Simulation summary

magnesium sulfide MgS (P3m1, no. 156); DFT (r2SCAN); low-frequency dielectric constant: 6.3; vs measured: MgS (rock salt, Fm-3m): static permittivity = 11
lutetium ruthenium oxide Lu5Ru2O12 (C2/m, no. 12); r²SCAN and PBEsol+U; low-frequency dielectric constant: 18.3
In2Al5As5P2 (R3m); DFT-PBEsol (remark: doubtful); low-frequency dielectric constant: 12.5
Cu2O3 (Fdd2); DFT (r2SCAN); low-frequency dielectric constant: 16.2
manganese tantalum molybdenum oxide MnTaMoO6 (P4_2nm, no. 102); r²SCAN+U and HSE06; low-frequency dielectric constant: 60.4
calcium silver oxide Ca5AgO6 (C2/m, no. 12); r²SCAN and HSE06; low-frequency dielectric constant: 14.6
lanthanum lutetium oxide LaLuO3 (Pnma, no. 62); DFT (r2SCAN); low-frequency dielectric constant: 32.3; vs measured: static permittivity = 22 (perovskite, single crystal)
langbeinite K2Mg2S3O12; hybrid DFT (HSE06); low-frequency dielectric constant: 7.2
silver aluminum gallium oxide Ag3AlGa2O6 (C2/m, no. 12); DFT-PBEsol (remark: doubtful); low-frequency dielectric constant: 11.2
Al3Ga3B2P8 (R3m, no. 160); DFT-PBEsol (remark: doubtful); low-frequency dielectric constant: 11.4
SrLaMnNbO6 (Pc); r²SCAN+U and HSE06; low-frequency dielectric constant: 30.9
thallium gadolinium sulfide TlGdS2 (R-3m, no. 166); r²SCAN+rVV10 and HSE06; low-frequency dielectric constant: 21.5
intermetallic MgTiRhAl (F-43m, no. 216); DFT (r2SCAN); low-frequency dielectric constant: 39.8
sodium lithium oxide Na2LiO3 (Cm, no. 8); DFT (r2SCAN); low-frequency dielectric constant: 5.1
cesium silver carbide CsAgC2 (P4_2/mmc, no. 131); DFT-PBEsol; low-frequency dielectric constant: 6.4
NaPO3 (P-1); DFT (r2SCAN); low-frequency dielectric constant: 5.1